Simulation summary

r²SCAN gives V2GaC in P63/mmc a magnetic moment of 0.00 μB/formula unit. r²SCAN predicts that ThNi₂Si₂ in I4/mmm has a magnetic moment of 0.00 μB per formula unit. HSE06 predicts that SrCuAs in P6₃/mmc has a net magnetic moment of 0.00 μB/formula unit. r²SCAN gives Cu₇Hf₁₆N₁₆Se₁₂ in R3m a magnetic moment per formula unit of 0.00 μB. HSE06+D3 predicts that CuFeSe₂ (copper iron selenide) in P4̄2m (remark: D3 may have made this false; in its own antiferromagnetic order) has a magnetic moment of 0.00 μB/formula unit. r²SCAN predicts that NaCa₂Fe₂N₃ in Cc has a net magnetic moment of 0.00 μB per formula unit. r²SCAN predicts that CsIn₃Pb in Cmcm has a total magnetic moment of 0.00 μB per formula unit. r²SCAN+rVV10 gives Na₂NpCl₆ in P4₂/mnm a magnetic moment per formula unit of 3.00 μB. r²SCAN predicts that Pb₄HfSn₂TeO₁₃ in P2₁ has a total magnetic moment of 0.00 μB/formula unit. r²SCAN predicts that NdHf₃S₆ in I4₁/amd (remark: 4f moments left out) has a total magnetic moment of 0.00 μB/formula unit. optB86b-vdW predicts that SbI2Cl7 in P-1 has a total spin moment per formula unit of 0.00 μB. GGA-PBEsol predicts that Y7HgZr8N16 in P-1 has a net magnetic moment of 0.00 μB per formula unit.